{"compound": "amorphous B2O3-CaO (46.2 mol% CaO, balance B2O3)", "method": "r²SCAN+rVV10", "remark": "a learned potential made the glass", "longitudinal speed of sound [km s⁻¹]": 5.76, "shear-wave velocity VS [km s⁻¹]": 3.06}
{"compound": "amorphous B2O3-SiO2-ZnO-P2O5 (35 mol% B2O3, 19.6 mol% ZnO and 4.9 mol% P2O5, balance SiO2)", "method": "r²SCAN+rVV10", "remark": "a learned potential made the glass", "longitudinal speed of sound [km s⁻¹]": 4.57, "shear-wave velocity VS [km s⁻¹]": 2.74}
{"compound": "amorphous Si0.68Ca0.2B0.12O1.54N0.13", "method": "r²SCAN+rVV10", "remark": "a learned potential made the glass", "longitudinal speed of sound [km s⁻¹]": 5.69, "shear-wave velocity VS [km s⁻¹]": 3.33}
{"compound": "amorphous Al0.64B0.21Zr0.15O1.27N0.21", "method": "r²SCAN+rVV10", "remark": "a learned potential made the glass", "longitudinal speed of sound [km s⁻¹]": 7.16, "shear-wave velocity VS [km s⁻¹]": 3.92}
{"compound": "rutile MnF2", "method": "r²SCAN+U", "longitudinal sound speed [km s⁻¹]": 5.86, "shear sound velocity [km s⁻¹]": 2.76, "Debye temperature θD [K]": 379, "experiment": "longitudinal speed of sound 5.777 km/s (rutile, 298 K, isotropic Hill average from single-crystal elastic constants, ultrasonic pulse), transverse speed of sound 2.76 km/s (rutile, polycrystal), Debye temperature 367 K (rutile, from elastic constants)"}
{"compound": "rhombohedral Bi2Se3", "space_group": "R-3m", "method": "r²SCAN+D3", "longitudinal sound speed [km s⁻¹]": 2.82, "shear sound velocity [km s⁻¹]": 1.64, "Debye temperature θD [K]": 170, "experiment": "Debye temperature 182 K (0 K)"}
{"compound": "tetragonal GaAgS2", "method": "vdW-DF2", "longitudinal sound speed [km s⁻¹]": 4.18, "shear sound velocity [km s⁻¹]": 2.05, "Debye temperature θD [K]": 235, "experiment": "Debye temperature 255 K (T -> 0 K)"}